Calculated properties

With r²SCAN, we obtain for CuKP3O9 in P1 a nearest neighbours (P–O) of 1.48 Å, a nearest neighbours (Cu–O) of 1.97 Å and a nearest neighbours (K–O) of 2.64 Å.
With r2SCAN+SOC, we obtain for Fe8TaSc3 in P3m1 a magnetic anisotropy constant of 1.45 MJ/m³, a magnetic anisotropy energy of 0.19 meV per magnetic atom, a magnetic anisotropy field of 3.8 T, a magnetic hardness parameter of 1.39, a bound on the energy product of 187 kJ/m³ and a spin magnetisation of 0.97 T.
Calculations on a (1 0 0) slab of AlPdCa in Pbcm (terminated by Ca over Pd) with r²SCAN yield a surface energy of 0.70 J/m2.
With r²SCAN, we obtain for MgAg6Sn2 in P42/mnm a calculated band gap of 0.00 eV.
Calculations on Sb2AsS2 in C2/m with r2SCAN+rVV10 shifted to the HSE06 gap yield a refractive index at 589 nm (along a) of 3.68, a refractive index at 589 nm (perpendicular to the ab plane) of 4.48 and a refractive index at 589 nm (along b) of 4.83.
Calculations on a (0 1 0) slab of UAgRbS3 in Cmcm (terminated by Rb over 2 S) with r2SCAN+rVV10 yield a moment within spheres of topmost atoms (U) of 1.92 μB.
With GGA-PBEsol, we obtain for Al4Ga3PdCa2 in P-4m2 a lowest optical phonon at the zone centre (negative if imaginary) of 54.05 cm⁻¹.
With r2SCAN+rVV10, we obtain for Ba2SrSnO in Imma (remark: has imaginary modes; may be too low, without LO-TO splitting) a highest phonon frequency of 334 cm-1.
With r2SCAN+U, we obtain for RhCoSr3O6 in C2/c an elastic constant (C44) of 55.9 GPa, an elastic constant (C55) of 70.9 GPa, an elastic constant (C66) of 36.5 GPa, an elastic constant (C15) of 4.7 GPa, an elastic constant (C25) of -11.4 GPa and an elastic constant (C35) of -0.7 GPa.
With PBE+U, we obtain for calcite-type MnCO3 a formation energy of -1.96 eV/atom. Measurements on it find a formation enthalpy of -894.1 kJ/mol (298 K).
Calculations on free carriers (electrons) in α-Zn2BaAs2 with HSE06+SOC yield a Seebeck coefficient at 300 K (doping 1e+18 per cm³) of -392 μV/K, a Seebeck coefficient at 300 K (doping 1e+19 per cm³) of -203 μV/K and a Seebeck coefficient at 300 K (doping 1e+20 per cm³) of -64 μV/K.
With r²SCAN, we obtain for Sn2InCa in P4/mmm a shear modulus of 15.2 GPa, a Young's modulus of 41.3 GPa, a Poisson ratio of 0.35, a density of 6.19 g/cm³, a hydrostatic bulk modulus of 47.4 GPa and a universal anisotropy index of 0.27.
With r2SCAN+rVV10, we obtain for HgAg2GeTe2Se2 in C2 a volume of 28.3 Å³/atom.
With r²SCAN, we obtain for Pt2LaSr7 in Cmmm a density of 4.22 g/cm³, an energy above competing phases of 15 meV/atom, a cohesive energy of 3.27 eV/atom and a states at Fermi level of 0.71 per eV per atom.
With r2SCAN+rVV10, we obtain for a film of Ce(111) on Y-terminated YB2(11−21) (aluminium diboride type) a work of separation of 2.10 J/m², a work of adhesion (at most twice the metal's surface energy) of 2.10 J/m², a contact angle of 63 degrees and a spacing of 2.17 Å.
With r²SCAN, we obtain for CuPd5P in P4/mmm a density of 10.23 g/cm³, an energy above competing phases of 11 meV/atom, a cohesive energy of 4.30 eV/atom and a states at Fermi level of 0.42 per eV per atom.
With r²SCAN, we obtain for HfSrP2 in R-3m a bulk modulus of 83 GPa.
With r²SCAN, we obtain for Ga2InPd2La in P-3m1 a states at the Fermi level per eV per atom of its element (La 5d) of 1.08, a states at the Fermi level per eV per atom of its element (La 4f) of 0.10, a states at the Fermi level per eV per atom of its element (Pd 4d) of 0.28, a states at the Fermi level per eV per atom of its element (In 5s) of 0.029, a states at the Fermi level per eV per atom of its element (In 5p) of 0.45 and a states at the Fermi level per eV per atom of its element (Ga 4s) of 0.038.
Calculations on AgCs2GeCl5 in Cmc2_1 with r2SCAN+rVV10 yield an energy above hull of 78 meV/atom, a cohesive energy of 3.21 eV/atom and a density of 3.73 g/cm³.
Calculations on Pt2ThLu in Amm2 with r²SCAN yield an electrons per atom (filled shells, Lu 5d) of 1.9, a band centre from the Fermi level (filled shells, Lu 5d) of -2.72 eV, an electrons per atom (filled shells, Lu 4f) of 14, a band centre from the Fermi level (filled shells, Lu 4f) of -5.07 eV, an electrons per atom (filled shells, Th 6d) of 2.8 and a band centre from the Fermi level (filled shells, Th 6d) of -3.11 eV.
With r2SCAN+rVV10, we obtain for CH4AgClN2S in Pbca a hole density of states mass of 4.7 m_e, an effective density of valence states at 300 K of 2.6e+20 per cm³ and a distance to the next valence band of 0.00 eV.
Calculations on verneite (Al2Ca3Na2F14) with r²SCAN yield a quadrupole coupling size (Ca) of 1.79 MHz, a highest NQR line (Ca) of 0.355 MHz, a field gradient Vzz (Al) of 0.108 ×10²¹ V/m², a field gradient's asymmetry (Al) of 0.00, a quadrupole coupling size (Al) of 0.383 MHz and a highest NQR line (Al) of 0.115 MHz.
Calculations on CaSrSi in P4/nmm with r²SCAN yield a calculated least direct gap of 0.81 eV.
Calculations on Nb3ZnBa4O12 in Im-3m with r²SCAN yield a formation energy of -3.01 eV/atom.
With r²SCAN, we obtain for Ca4SiBi in C2/c a net spin moment (with spin-orbit coupling) of 0.39 μB per formula unit.
With SevenNet-0 (machine-learned potential), we obtain for ZrFeRu4 in F-43m a lowest optical phonon at the zone centre (negative if imaginary) of 53.26 cm⁻¹.
With r2SCAN with HSE06 band edges, we obtain for Na vacancy in Na2BeSiO4 in P21/c (site 4e at 0.26 0.68 0.14) (remark: further charges may be stable) an emission width at 300 K (electron capture at charge 0) of 0.84 eV.
Calculations on a-(HfO2)0.787(La2O3)0.093(TiO2)0.12 with r2SCAN+rVV10 (remark: a learned potential made the glass) yield a density of 8.275 g/cm³, a Young's modulus of 126.620 GPa, a mean coordination of the cations of 6.383, a mean bond length of 2.170 Å and a formation energy of -3.707 eV/atom.
Calculations on AlNiLa2O6 in R-3 (spins alternating (0001) planes) with r²SCAN yield a density of states within about 0.4 eV of the Fermi level of 0.234 states/eV per atom, a largest spin moment on one atom of 0.972 μB and an energy relative to the ferromagnetic start of 35.94 meV per Ni atom.
With r²SCAN, we obtain for V2PdPt3 in Pmm2 a mean Bader charge (V) of 1.27 e, a mean Bader charge (Pd) of -0.40 e and a mean Bader charge (Pt) of -0.71 e.
Calculations on Zn5RhNi2Mg2 in P4/mbm with r²SCAN yield a states at the Fermi level of 0.35 per eV per atom.
Calculations on the PdGa5/AlGaN2(10-10) interface with r2SCAN with HSE06 band edges (remark: this method failed its lab check) yield an electron barrier of 1.95 eV and a hole barrier of 2.23 eV.